DFT results

Task: estimate the r²SCAN+rVV10 result for rhombohedral NiBr2(0001) grown on rhombohedral SrCeN2(10-14).
Answer: work of interfacial separation 0.55 J m⁻², smallest cross-interface atomic separation 3.29 Å and interfacial dipole energy 1.81 eV

Q: What does r²SCAN+rVV10 give for hexagonal BeO(10-10) grown on cubic BaF2(110), fit 2?
A: The work of interfacial separation is 1.14 J m⁻², the smallest cross-interface atomic separation is 1.74 Å and the interfacial dipole energy is 3.64 eV.